Calculated properties

Q: What does HSEsol give for defect chalcopyrite ZnGa2S4 [I-4]?
A: The unit-cell volume is 286.2 Å³, the number of formula units Z is 2 and the volume per atom is 20.44 Å³.

Task: estimate the PW91 result for wurtzite ZnSe [P6$_3$mc].
Answer: unit cell volume (4 atoms) 93.85 Å³

Task: estimate the MACE-MPA-0 (machine-learned potential) result for In6Al3GaP10 [Pm].
Answer: unit cell volume (20 atoms) 484.4 Å³ and volume per atom 24.22 Å³

Task: estimate the r2SCAN+U result for LiFeSe$_4$O$_{10}$ [Pnc2].
Answer: volume of the conventional unit cell 421.4 Å³ and number of atoms in the cell 32

Q: What does GGA-PBEsol give for Sc$_4$LaZn [Pmma]?
A: The volume of the unit cell (Z = 2) is 296.6 Å³.

Task: estimate the MACE-MPA-0 (machine-learned potential) result for Fe2Co2Pd [I4mm] (remark: doubtful: it relaxed to a cell whose proportions differ from the given one's by over 8%).
Answer: unit cell volume 125.3 Å³ and number of formula units Z 2

Q: What does r2SCAN meta-GGA give for Mn$_2$TiSe$_4$ [Cm]?
A: The cell volume V is 299.4 Å³ and the number of formula units Z is 2.

Q: What does r2SCAN meta-GGA give for Hf7ZrO16 [P-1]?
A: The volume of the conventional unit cell is 555.4 Å³ and the number of formula units Z is 2.

Task: estimate the WC result for K$_2$Pb$_2$S$_3$ [C2/m].
Answer: cell volume 449.0 Å³, number of formula units Z 2 and volume per atom 32.07 Å³

Q: What does PBE+U give for NaCoMn2O6 [C2/m]?
A: The conventional cell volume (20 atoms) is 245.2 Å³.

Q: What does r2SCAN meta-GGA give for AgZnVO$_4$ [Pc]?
A: The cell volume V is 211.7 Å³ and the number of formula units Z is 2.

Task: estimate the r2SCAN meta-GGA result for RbCdBiI6 [P312].
Answer: cell volume V 431.0 Å³ and number of formula units Z 1

Task: estimate the r2SCAN+U result for Cd2CoO4 [Fd-3m].
Answer: cell volume (56 atoms) 709.0 Å³

Task: estimate the SevenNet-l3i5 (machine-learned potential) result for Ti$_7$W$_6$ [R$\bar{3}$m].
Answer: unit cell volume (hexagonal axes) 681.2 Å³ and number of formula units Z 3

Task: estimate the r2SCAN+rVV10 result for Cs$_3$AcV$_2$S$_8$ [P$\bar{3}$m1].
Answer: cell volume (14 atoms) 456.3 Å³

Q: What does HSE06 hybrid DFT give for FrKNaSb [P$\bar{3}$m1]?
A: The cell volume (8 atoms) is 355.0 Å³.